Calculated properties

formula, symmetry, theory, Ta NQCC (absolute value) [MHz], highest nuclear quadrupole resonance frequency of tantalum [MHz], EFG Vzz (Mn) [×10²¹ V/m²], manganese electric field gradient (EFG) asymmetry parameter, Mn NQCC (absolute value) [MHz], highest nuclear quadrupole resonance frequency of manganese [MHz]
TiTaMn2, P4/mmm, DFT-r2SCAN, 160, 34.3, -0.08, 0.00, 0.676, 0.203